Ti7GaN2 (Fm-3m, #225) was studied in DFT (PBEsol), where its formation energy equals -1.0 eV per atom.